DFT (r2SCAN) gives orthorhombic AlMnCr2 (Immm, No. 71) a reflectance at 450 nm of 48 %, a reflectance at 550 nm of 48 %, a reflectance at 633 nm of 47 % and a reflectance at 650 nm of 47 %. hybrid DFT (HSE06) gives Sn_{As} in rhombohedral Ru3Ti2As2 (R3m, No. 160) (on the 3a site, fractional coordinates 0, 0, 0.25) an acceptor level (0/−1) above E_v of 0.00 eV and an acceptor level (0/−1) below E_c of 0.89 eV. DFT (r2SCAN) gives tetragonal Al4GaIr (I41/amd, No. 141) a DOS(E_F) (with SOC) of 0.30 per eV per atom. optPBE-vdW gives orthorhombic YNiSe (Amm2, No. 38) an E_f of -1.06 eV/atom. r2SCAN+rVV10 predicts that orthorhombic CrPSe3 (Pnma, No. 62) has a computed minimum direct band gap of 0.24 eV. DFT (r2SCAN) gives CaNi2Al8 (Pbam) a K_0 of 99 GPa. HSE06+D3 predicts that triclinic C6H2Ga2Cl2O4 (P-1, No. 2) has an a-axis lattice constant of 4.819 Å, a unit-cell parameter b of 6.120 Å, a c-axis lattice parameter of 7.644 Å, a mass density of 2.705 g cm⁻³, a mean NN distance of 1.437 Å and a minimum first-shell coordination distance d_min of Cl of 2.123 Å. DFT (r2SCAN) gives orthorhombic FeEuOSe (Cmc21, No. 36) a ΔE to next VB (same spin) of 0.00 eV. DFT (r2SCAN) gives hexagonal Bi2VSc6 (P-62m, No. 189) (remark: metallic, and in good metals electrons carry most of the heat) a Pugh ratio (K/G) of 1.54, a compressional wave velocity of 4.65 km/s, a v_t of 2.74 km/s, a Debye velocity of 3.04 km/s, a Debye temperature θ_D of 314 K and a κ_min of 0.68 W/m·K. r2SCAN+rVV10 predicts that Ca3AsN (100) grown on Ca3GeO (121) has an ideal work of separation (W_sep) of 2.07 J m⁻², a minimum distance across the interface d_min of 2.34 Å and an interface dipole potential of -0.650 eV. DFT (r2SCAN) predicts that tetragonal Zn12TiHf3 (P4/mmm, No. 123) has a Hf 5d orbital occupancy per atom of 4.1, a DOS-weighted average of E − E_F over occupied Hf 5d states of -1.83 eV, a Ti 3d orbital occupancy per atom of 3.4, a DOS-weighted average of E − E_F over occupied Ti 3d states of -1.24 eV, a Zn 3d orbital occupancy per atom of 9.9 and a DOS-weighted average of E − E_F over occupied Zn 3d states of -7.21 eV. HSE06+D3(BJ) gives monoclinic BiNi4Hf4Sb3 (P21/m, No. 11) a near-Fermi-level density of states (DOS, window half-width ≈ 0.4 eV) of 0.444 states/eV per atom.